Simulation summary

crystal & symmetry & method & result \\
\hline
Sc$_2$Co$_3$Ga$_5$ & Ibam & DFT-r2SCAN & EFG V$_{zz}$ (Sc) 3.88 ×10²¹ V/m²; Sc-site field-gradient asymmetry parameter 0.13; magnitude of e²qQ/h at the Sc site 20.6 MHz; highest NQR transition frequency for Sc 4.42 MHz \\
Rh3Bi2S2 & C2/m & DFT-r2SCAN & EFG V$_{zz}$ (S) -4.79 ×10²¹ V/m²; S-site field-gradient asymmetry parameter 0.85; magnitude of e²qQ/h at the S site 8.03 MHz; highest NQR transition frequency for S 4.47 MHz \\
Cs$_3$InCl$_4$ & Cmcm & r²SCAN+rVV10 & EFG V$_{zz}$ (In) -2.11 ×10²¹ V/m²; In-site field-gradient asymmetry parameter 0.26; magnitude of e²qQ/h at the In site 39.4 MHz; highest NQR transition frequency for In 6.54 MHz \\
La$_2$Zn$_5$In & Cmcm & DFT-r2SCAN & EFG V$_{zz}$ (In) 0.84 ×10²¹ V/m²; In-site field-gradient asymmetry parameter 0.18; magnitude of e²qQ/h at the In site 15.7 MHz; highest NQR transition frequency for In 2.61 MHz \\
Rb$_2$Ac$_2$HfS$_6$ & C2/m & r²SCAN+rVV10 & EFG V$_{zz}$ (Rb) -4.44 ×10²¹ V/m²; Rb-site field-gradient asymmetry parameter 0.22; magnitude of e²qQ/h at the Rb site 14.3 MHz; highest NQR transition frequency for Rb 7.23 MHz; EFG V$_{zz}$ (Ac) 19.5 ×10²¹ V/m²; Ac-site field-gradient asymmetry parameter 0.18 \\
RaSnS$_2$ & P2$_1$/c & r²SCAN+rVV10 & EFG V$_{zz}$ (Ra) 19.2 ×10²¹ V/m²; Ra-site field-gradient asymmetry parameter 0.30; EFG V$_{zz}$ (Sn) -19.3 ×10²¹ V/m²; Sn-site field-gradient asymmetry parameter 0.34 \\
CaCu2BS4 & I-42m & DFT-r2SCAN & EFG V$_{zz}$ (Ca) 0.60 ×10²¹ V/m²; Ca-site field-gradient asymmetry parameter 0.00; magnitude of e²qQ/h at the Ca site 0.587 MHz; highest NQR transition frequency for Ca 0.126 MHz; EFG V$_{zz}$ (Cu) 1.67 ×10²¹ V/m²; Cu-site field-gradient asymmetry parameter 0.00 \\
AgAu$_4$Zn$_2$Si & R-3m & DFT-r2SCAN & EFG V$_{zz}$ (Si) -1.57 ×10²¹ V/m²; Si-site field-gradient asymmetry parameter 0.00 \\
Zr$_2$CoGe$_2$ & C2/m & DFT-r2SCAN & EFG V$_{zz}$ (Co) 4.71 ×10²¹ V/m²; Co-site field-gradient asymmetry parameter 0.52; magnitude of e²qQ/h at the Co site 47.8 MHz; highest NQR transition frequency for Co 9.96 MHz \\
Mg3Ni2CuIn3 & P-62m & DFT-r2SCAN & EFG V$_{zz}$ (Mg) -0.91 ×10²¹ V/m²; Mg-site field-gradient asymmetry parameter 0.62; magnitude of e²qQ/h at the Mg site 4.40 MHz; highest NQR transition frequency for Mg 1.24 MHz; EFG V$_{zz}$ (Ni) 1.46 ×10²¹ V/m²; Ni-site field-gradient asymmetry parameter 0.00 \\
RbPbMoO5 & C2/c & DFT-r2SCAN & EFG V$_{zz}$ (Mo) 2.37 ×10²¹ V/m²; Mo-site field-gradient asymmetry parameter 0.01; magnitude of e²qQ/h at the Mo site 1.26 MHz; highest NQR transition frequency for Mo 0.377 MHz \\
Ag$_8$GeTe$_6$ & P1 & r²SCAN+rVV10 & EFG V$_{zz}$ (Ge) -2.58 ×10²¹ V/m²; Ge-site field-gradient asymmetry parameter 0.56; magnitude of e²qQ/h at the Ge site 12.2 MHz; highest NQR transition frequency for Ge 1.98 MHz \\
Sr$_2$BiGeSe$_5$ & Cmc2$_1$ & r²SCAN+rVV10 & EFG V$_{zz}$ (Bi) -23.1 ×10²¹ V/m²; Bi-site field-gradient asymmetry parameter 0.15; magnitude of e²qQ/h at the Bi site 236 MHz; highest NQR transition frequency for Bi 39.3 MHz; EFG V$_{zz}$ (Ge) -6.42 ×10²¹ V/m²; Ge-site field-gradient asymmetry parameter 0.55 \\
Mn$_5$Ga & Cmmm & DFT-r2SCAN & EFG V$_{zz}$ (Ga) -0.36 ×10²¹ V/m²; Ga-site field-gradient asymmetry parameter 0.64; magnitude of e²qQ/h at the Ga site 1.48 MHz; highest NQR transition frequency for Ga 0.789 MHz \\
LaNiZn & P-62m & DFT-r2SCAN & EFG V$_{zz}$ (La) 7.98 ×10²¹ V/m²; La-site field-gradient asymmetry parameter 0.40; magnitude of e²qQ/h at the La site 39.8 MHz; highest NQR transition frequency for La 8.38 MHz; EFG V$_{zz}$ (Zn) 2.39 ×10²¹ V/m²; Zn-site field-gradient asymmetry parameter 0.39 \\
Cs4YAc3O8 & R-3m & DFT-r2SCAN & EFG V$_{zz}$ (Y) 7.32 ×10²¹ V/m²; Y-site field-gradient asymmetry parameter 0.00; EFG V$_{zz}$ (Ac) 53.9 ×10²¹ V/m²; Ac-site field-gradient asymmetry parameter 0.33 \\
Ba2MnInTe5 & Cmc21 & r²SCAN+rVV10 & EFG V$_{zz}$ (Mn) 2.03 ×10²¹ V/m²; Mn-site field-gradient asymmetry parameter 0.71; magnitude of e²qQ/h at the Mn site 16.2 MHz; highest NQR transition frequency for Mn 4.51 MHz; EFG V$_{zz}$ (In) 8.71 ×10²¹ V/m²; In-site field-gradient asymmetry parameter 0.37 \\
TaNb$_6$In & Pm-3 & DFT-r2SCAN & EFG V$_{zz}$ (Ta) 0.00 ×10²¹ V/m²; EFG V$_{zz}$ (Nb) 11.6 ×10²¹ V/m²; Nb-site field-gradient asymmetry parameter 0.83; magnitude of e²qQ/h at the Nb site 90.0 MHz; highest NQR transition frequency for Nb 14.1 MHz; EFG V$_{zz}$ (In) 0.00 ×10²¹ V/m² \\
BaRh$_4$S$_8$ & C2/m & DFT-r2SCAN & EFG V$_{zz}$ (Ba) -19.5 ×10²¹ V/m²; Ba-site field-gradient asymmetry parameter 0.91; magnitude of e²qQ/h at the Ba site 111 MHz; highest NQR transition frequency for Ba 62.8 MHz \\
Sr$_4$Mn$_3$Ge$_3$O$_{15}$ & P6$_3$/m & r²SCAN+U & EFG V$_{zz}$ (Mn) -1.38 ×10²¹ V/m²; Mn-site field-gradient asymmetry parameter 0.58; magnitude of e²qQ/h at the Mn site 11.0 MHz; highest NQR transition frequency for Mn 3.13 MHz; EFG V$_{zz}$ (Ge) 4.21 ×10²¹ V/m²; Ge-site field-gradient asymmetry parameter 0.03 \\
Na$_3$RhTi$_2$S$_6$ & C2/m & DFT-r2SCAN & EFG V$_{zz}$ (Rh) 1.59 ×10²¹ V/m²; Rh-site field-gradient asymmetry parameter 0.54; EFG V$_{zz}$ (Ti) -2.61 ×10²¹ V/m²; Ti-site field-gradient asymmetry parameter 0.29; magnitude of e²qQ/h at the Ti site 15.6 MHz; highest NQR transition frequency for Ti 3.31 MHz \\
Rh$_7$Bi$_4$S$_4$ & C2/m & DFT-r2SCAN & EFG V$_{zz}$ (S) 2.09 ×10²¹ V/m²; S-site field-gradient asymmetry parameter 0.67; magnitude of e²qQ/h at the S site 3.51 MHz; highest NQR transition frequency for S 1.88 MHz \\
ScCoNiB$_2$ & I-4m2 & DFT-r2SCAN & EFG V$_{zz}$ (Sc) -2.60 ×10²¹ V/m²; Sc-site field-gradient asymmetry parameter 0.00; magnitude of e²qQ/h at the Sc site 13.8 MHz; highest NQR transition frequency for Sc 2.97 MHz; EFG V$_{zz}$ (Co) -1.23 ×10²¹ V/m²; Co-site field-gradient asymmetry parameter 0.00 \\
AcCuTh$_2$N$_4$ & Cmcm & DFT-r2SCAN & EFG V$_{zz}$ (Th) 22.0 ×10²¹ V/m²; Th-site field-gradient asymmetry parameter 0.18; magnitude of e²qQ/h at the Th site 1651 MHz; highest NQR transition frequency for Th 492 MHz \\
YCu2S3 & C2/m & DFT-r2SCAN & EFG V$_{zz}$ (Y) -5.45 ×10²¹ V/m²; Y-site field-gradient asymmetry parameter 0.36 \\
MgPdIn$_3$ & P2$_1$/c & DFT-r2SCAN & EFG V$_{zz}$ (Mg) -1.32 ×10²¹ V/m²; Mg-site field-gradient asymmetry parameter 0.86; magnitude of e²qQ/h at the Mg site 6.37 MHz; highest NQR transition frequency for Mg 1.72 MHz; EFG V$_{zz}$ (Pd) 1.77 ×10²¹ V/m²; Pd-site field-gradient asymmetry parameter 0.63 \\
Mg$_2$CrIr$_5$B$_2$ & P4/mbm & DFT-r2SCAN & EFG V$_{zz}$ (Mg) -0.38 ×10²¹ V/m²; magnitude of e²qQ/h at the Mg site 1.84 MHz; highest NQR transition frequency for Mg 0.548 MHz; EFG V$_{zz}$ (Cr) -2.29 ×10²¹ V/m²; Cr-site field-gradient asymmetry parameter 0.00 \\
Ti$_2$Mo & C2/m & DFT-r2SCAN & EFG V$_{zz}$ (Mo) -1.37 ×10²¹ V/m²; Mo-site field-gradient asymmetry parameter 0.62; magnitude of e²qQ/h at the Mo site 0.731 MHz; highest NQR transition frequency for Mo 0.206 MHz \\
LaPtGe$_2$ & Cmcm & DFT-r2SCAN & EFG V$_{zz}$ (La) 3.33 ×10²¹ V/m²; La-site field-gradient asymmetry parameter 0.04; magnitude of e²qQ/h at the La site 16.6 MHz; highest NQR transition frequency for La 3.55 MHz \\
BaCaAg$_2$Sb$_2$ & P-3m1 & r²SCAN+rVV10 & EFG V$_{zz}$ (Ba) -0.33 ×10²¹ V/m²; Ba-site field-gradient asymmetry parameter 0.00; magnitude of e²qQ/h at the Ba site 1.90 MHz; highest NQR transition frequency for Ba 0.950 MHz; EFG V$_{zz}$ (Ca) 0.32 ×10²¹ V/m²; Ca-site field-gradient asymmetry parameter 0.00 \\
C$_{16}$H$_{14}$CdN$_4$O$_2$Se$_2$ & P2$_1$/c & r²SCAN+rVV10 & EFG V$_{zz}$ (Se) 56.1 ×10²¹ V/m²; Se-site field-gradient asymmetry parameter 0.23 \\
Ba$_2$In$_3$Sn & Pmm2 & DFT-r2SCAN & EFG V$_{zz}$ (Sn) -9.88 ×10²¹ V/m²; Sn-site field-gradient asymmetry parameter 0.33 \\